First-principles data

Ga13Pb2Al10N25 in P1, no. 1, dopants on mutually distant sites / SOGGA11-X / theoretical widest gap near the Fermi level 2.547 eV / theoretical gap between filled and empty levels 2.477 eV
AgMg2WO6 in P2_1/c, no. 14 / r²SCAN / Neel temperature 51 K / mean field temperature 79 K / Curie Weiss temperature -53 K / magnon bandwidth 53 meV / fastest magnon speed 34 km/s / slowest magnon speed 4.2 km/s
MgPd4Zn2Ge in P4/mmm / r²SCAN / states at the Fermi level 0.36 per eV per atom
La2FeTe in R-3m, no. 166 / r²SCAN / density 6.050 g/cm³ / mean distance to the nearest neighbour 3.130 Å / lattice constant a 4.259 Å / lattice constant c 24.18 Å / mean distance from the Fe site to its 6 nearest neighbours 3.080 Å
Bi3Mn4O12(NO3) in P312, no. 149 / HSE / theoretical least direct gap 2.37 eV / theoretical band gap with spin-orbit coupling 2.25 eV
LiB6C in Amm2, no. 38, at T = 300 K / r²SCAN / lattice thermal conductivity (a) 59 W/(m K) / lattice thermal conductivity (b) 42 W/(m K) / lattice thermal conductivity (c) 66 W/(m K)
LiBO2 in I-42d, Li vacancy, in the growth that favours it most / r2SCAN with HSE06 band edges / formation energy with Fermi level in mid gap -1.13 eV
C22H12S2 in P2_1, no. 4, +4.5% shear deformation between [010] and [100] / B3PW91 (remark: doubtful: the cells may differ in a second way, such as a distortion that only some of them made, so their differences needn't come from the stated change) / theoretical smallest direct gap 2.451 eV
K3Ag2CeBr9 in P-3m1, no. 164 / r2SCAN+rVV10 shifted to the HSE06 gap / refractive index at long wavelengths 2.28 / electronic permittivity 5.18 / refractive index at 589 nm 1.54 / birefringence at long wavelengths 0.116 / birefringence at 589 nm 0.040 / onset of direct absorption at 1 per μm 1.35 eV
half-Heusler TiRhSb / r²SCAN / largest Pockels coefficient 1.43 pm/V / largest n3r 103 pm/V / largest n3r over the permittivity along the field 4.00 pm/V / refractive index 4.157
(NH4)2BeF4 in Pnma, no. 62 / r2SCAN+rVV10 shifted to the HSE06 gap / onset of direct absorption at 1 per μm 9.32 eV / theoretical onset above band gap 0.25 eV / onset of direct absorption at 10 per μm 9.83 eV / direct absorption at 589 nm 0.00 per μm / efficiency of an ideal solar cell 0.5 μm thick by direct absorption 0.0 %
Ge4Se9 in Pca2_1, no. 29, iodine substitutional on selenium, 4a site at (0.15, 0.3, 0.09) / HSE / zero phonon line (hole capture at charge 0) 1.36 eV / relaxation energy (hole capture at charge 0) 0.71 eV / mean phonon energy (hole capture at charge 0) 15 meV / lower bound on the Huang Rhys factor (hole capture at charge 0) 47.1 / classical barrier to nonradiative capture (hole capture at charge 0) 0.15 eV / emission peak if radiative (hole capture at charge 0) 0.65 eV
C7H19Cl2N3OPtS in Cc, no. 9 / r2SCAN+rVV10 shifted to the HSE06 gap / refractive index at 589 nm (along b) 1.68 / refractive index at 589 nm (at 16° from a) 1.70 / refractive index at 589 nm (at 45° from c) 1.78
Li2ThI6 in P-31c, no. 163 / r2SCAN+rVV10 / nearest neighbours (Li–I) 3.01 Å / nearest neighbours (Th–I) 3.07 Å
LaSrMgIn in F-43m, no. 216 / r2SCAN+rVV10 / density of states within about 0.2 eV of the Fermi level 0.625 states/eV per atom / mean Fermi velocity 3.568 10⁵ m/s
ordered HfGa0.5Al0.5 in Fm-3m, no. 225 / HSE / lowest optical phonon at the zone centre (negative if imaginary) 110.3 cm⁻¹